Calculated properties

Al1 Co1 Mn1 in No. 107 was studied in DFT-PBEsol, where its cell volume (6 atoms) equals 69.56 Å³.

Within DFT-r2SCAN, beta-quartz germanium(IV) oxide in No. 180 is found to have a cell volume of 147.8 Å³ and a number of atoms in the cell of 9.

Within HISS, Ag1 Cu1 In1 Sc1 in No. 216 is found to have a cell volume of 285.9 Å³, a number of formula units Z of 4 and a volume per atom of 17.87 Å³.

OsSb2 in Pnnm was studied in r2SCAN+rVV10, where its cell volume (6 atoms) equals 128.7 Å³ and its volume per atom equals 21.45 Å³.